We ran PBEsol on weberite-type Na2NiAlF7 and found that its volume of the unit cell (44 atoms) is 518.0 Å³.
When Rb2CrNpSe4 (P2/m) is calculated with r²SCAN+rVV10, the unit-cell volume (Z = 1) is 226.6 Å³ and the volume per atom is 28.33 Å³.
When Co2Pd3Sb2 (Ibam) is calculated with PBE, the cell volume V (Z = 4) is 441.8 Å³.
We ran r2SCAN on Ac2OsTe (R-3m) and found that its unit cell volume (hexagonal axes, 12 atoms) is 402.7 Å³.
When AgSe (C2/m) is calculated with vdW-DF3-opt2, the volume of the unit cell (Z = 4) is 172.2 Å³.
We ran r2SCAN on CsNbN2 (Pbca) and found that its conventional cell volume (64 atoms) is 1355 Å³.
When Cs2GeO2 (P-1) is calculated with r²SCAN+rVV10, the unit cell volume (20 atoms) is 502.6 Å³.
When AgMn2GeTe4 (I-42m) is calculated with r²SCAN+rVV10, the conventional cell volume is 499.8 Å³, the number of atoms in the cell is 16 and the volume per atom is 31.24 Å³.
We ran MACE-MPA-0+D3(BJ) (machine-learned potential) on antifluorite Na2S and found that its cell volume (Z = 4) is 270.4 Å³.
We ran r²SCAN+D3(BJ) on Mg3PbSe4 (I-42m) and found that its unit-cell volume (Z = 2) is 460.5 Å³.
When MgVMo3N6 (P6322) is calculated with PBEsol, the cell volume V is 216.5 Å³ and the number of atoms in the cell is 22.
When C4Te6 (P2_1/c) is calculated with r²SCAN+D3(BJ), the volume of the conventional unit cell (20 atoms) is 538.4 Å³ and the volume per atom is 26.92 Å³.
We ran PET-OMat-S (machine-learned potential) on K3BaSe2Br (P4/mmm) and found that its unit cell volume is 290.8 Å³ and its number of atoms in the cell is 7.
When Ta3C2 (Cmcm) is calculated with r2SCAN, the volume of the conventional unit cell is 249.0 Å³ and the number of formula units Z is 4.
We ran MEAM (force field) on Nb and found that its cell volume (2 atoms) is 36.02 Å³ and its volume per atom is 18.01 Å³.
When GaBN2 (Pmc2_1) is calculated with PET-MAD-S 1.6 (machine-learned potential), the conventional cell volume is 66.77 Å³ and the number of formula units Z is 2.
When GdMnTiSn2 (I-4m2) is calculated with PBEsol (remark: not the ground state; doubtful), the unit cell volume is 212.1 Å³ and the number of formula units Z is 2.
We ran PBEsol on In5Al3N8 (Cm) and found that its unit cell volume (32 atoms) is 429.0 Å³ and its volume per atom is 13.41 Å³.
We ran r2SCAN on AgBS2 (I-42d) and found that its unit cell volume is 257.7 Å³, its number of formula units Z is 4 and its volume per atom is 16.11 Å³.
We ran PET-OMat-S (machine-learned potential) on PtNiSi2 (P4mm) and found that its volume of the conventional unit cell (4 atoms) is 53.19 Å³ and its volume per atom is 13.30 Å³.
When SrCaZrTiO6 (I-4) is calculated with rigid-ion Morse (force field), the volume of the unit cell is 253.4 Å³ and the number of atoms in the cell is 20.
We ran PBEsol on SrPb2Bi (P4/mmm) and found that its cell volume is 122.3 Å³ and its number of atoms in the cell is 4.
When Ba2AlTaO6 (P4/mmm) is calculated with r2SCAN, the conventional cell volume (10 atoms) is 128.7 Å³.
When Zr3S4Te2 (P-3m1) is calculated with LDA, the unit cell volume is 210.7 Å³ and the number of atoms in the cell is 9.
We ran PBEsol on CoNi3S4 (P-43m) and found that its volume of the conventional unit cell is 126.4 Å³ and its number of atoms in the cell is 8.
We ran HISS+SOC on Ti4AuAg (Cmmm) and found that its cell volume is 201.5 Å³ and its number of formula units Z is 2.
When Pd2Si (Immm) is calculated with optB88-vdW, the unit cell volume (6 atoms) is 87.03 Å³ and the volume per atom is 14.50 Å³.
We ran r2SCAN on Na5Bi2H (Amm2) and found that its volume of the unit cell is 442.2 Å³ and its number of atoms in the cell is 16.
We ran PBEsol on CrSi (P2_13) and found that its unit cell volume is 94.08 Å³ and its number of atoms in the cell is 8.
When Y5TeS5 (C2/m) is calculated with r2SCAN, the cell volume V is 541.4 Å³ and the number of atoms in the cell is 22.
When Mo3C2 (C2/m) is calculated with LDA, the volume of the conventional unit cell is 224.2 Å³, the number of atoms in the cell is 20 and the volume per atom is 11.21 Å³.
We ran r2SCAN on Cu3Be (Fm-3m) and found that its unit-cell volume is 170.7 Å³ and its number of atoms in the cell is 16.